First-principles data

* Sr2MgAl3Ge4 in P-4m2, No. 115: r²SCAN volume of the conventional unit cell 222.3 Å³, number of atoms in the cell 10, volume per atom 22.23 Å³
* Pd6Ge2Si in P-6, No. 174: PET-OMat-S (machine-learned potential) cell volume V (9 atoms) 136.4 Å³
* ReSnTeS2Se in Cm: PET-OMAD-S (machine-learned potential) volume of the conventional unit cell 566.5 Å³, number of atoms in the cell 24
* NbAs2O6 in Pbca, No. 61: GGA-PBEsol cell volume V 478.5 Å³, number of atoms in the cell 36, volume per atom 13.29 Å³
* silica in P6_222, No. 180: Tersoff (force field) unit cell volume 128.5 Å³, number of formula units Z 3
* BaSc4Ir3Cu in P4/nmm: r²SCAN unit cell volume 377.8 Å³, number of atoms in the cell 18
* Zr2Pt6B in Fm-3m, No. 225: OFR2 cell volume V 557.9 Å³, number of atoms in the cell 36
* bcc lithium: r²SCAN volume of the conventional unit cell 42.04 Å³, number of atoms in the cell 2
* NbMoS4 in P-6m2, No. 187: PBE+D3(BJ) unit cell volume (Z = 1) 107.5 Å³, volume per atom 17.92 Å³
* cubic titanium tetrabromide: HSEsol volume of the conventional unit cell 1520 Å³, number of formula units Z 8
* sodium azide in P4/mbm, No. 127: r²SCAN volume of the conventional unit cell 103.7 Å³, number of atoms in the cell 8, volume per atom 12.96 Å³
* ZnCdTe2 in P-4m2: PET-OMat-S (machine-learned potential) cell volume 131.3 Å³, number of atoms in the cell 4, volume per atom 32.83 Å³
* ScCd2 in P6/mmm: GGA-PBEsol volume of the unit cell (Z = 1) 62.55 Å³
* HfTiSi4 in Amm2: PET-OMAD-S (machine-learned potential) cell volume 178.9 Å³, number of formula units Z 2
* GdRh2Si2 in I4/mmm, No. 139: r²SCAN+D4 volume of the unit cell 162.6 Å³, number of formula units Z 2, volume per atom 16.26 Å³
* TaAg2Cu3 in P4mm, No. 99: HSE volume of the unit cell 89.06 Å³, number of formula units Z 1
* Cs12ScIr3F28 in Immm, No. 71: r²SCAN unit cell volume 1831 Å³, number of atoms in the cell 88
* ScAl2N3 in Amm2, No. 38: HSE unit cell volume 263.8 Å³, number of formula units Z 4
* ordered Sc1.5Ga0.5N in P6_3/mmc, No. 194: r²SCAN unit cell volume 171.0 Å³, number of atoms in the cell 12, volume per atom 14.25 Å³
* ZrNb2C3 in P-3m1, No. 164: r²SCAN unit-cell volume (6 atoms) 70.80 Å³
* CsBi4Te6 in C2/m: r²SCAN cell volume (Z = 8) 3365 Å³, volume per atom 38.24 Å³
* Co2Ni2IrAl5 in C2/m, No. 12: r²SCAN unit-cell volume 239.6 Å³, number of formula units Z 2
* ordered LaNi2Sb1.5P0.5 in P-4m2, No. 115: r²SCAN unit cell volume 191.4 Å³, number of atoms in the cell 10
* Hg3AsSe4I in P31c, No. 159: r²SCAN+D4 volume of the unit cell 534.6 Å³, number of atoms in the cell 18, volume per atom 29.70 Å³
* Ba5Sb2OTe in P4/mmm, No. 123: GGA-PBEsol unit cell volume (9 atoms) 334.0 Å³
* Cs2SeBr2Cl4 in I4/mmm, No. 139: r²SCAN+rVV10 unit cell volume 558.4 Å³, number of atoms in the cell 18, volume per atom 31.02 Å³
* Ta2Ru2CN3 in Pmm2, No. 25: GGA-PBEsol unit-cell volume 81.00 Å³, number of atoms in the cell 8, volume per atom 10.12 Å³
* CrRu3 in P6_3/mmc, No. 194: r²SCAN conventional cell volume 209.0 Å³, number of atoms in the cell 16
* L10 FeNi2Ga in I4/mmm, No. 139: r²SCAN (remark: doubtful: it relaxed to a cell whose proportions differ from the given one's by over 8%) volume of the conventional unit cell 93.07 Å³, number of formula units Z 2
* Ni4As3SeS4 in R3, No. 146: r²SCAN volume of the unit cell (hexagonal axes, 36 atoms) 563.0 Å³
* L21 Fe2VSn: LDA unit-cell volume 200.8 Å³, number of atoms in the cell 16, volume per atom 12.55 Å³
* TiHI in P6_3/mmc, No. 194: GGA-PBEsol conventional cell volume (Z = 2) 142.7 Å³